DFT results

r2SCAN+rVV10 gives CsLiSiP2 [I-4m2] a unit cell volume of 221.1 Å³ and a number of atoms in the cell of 10.